DFT results

1. monoclinic BaSe$_{2}$S in P2$_{1}$, #4: the RPA on formation and cohesion (on r2SCAN's orbitals) RPA formation energy -1.29 eV atom⁻¹, RPA cohesive energy 3.60 eV atom⁻¹
2. BaMg2P2 in P-3m1: the RPA on formation and cohesion (on r2SCAN's orbitals) RPA formation energy -1.15 eV atom⁻¹, RPA cohesive energy 3.39 eV atom⁻¹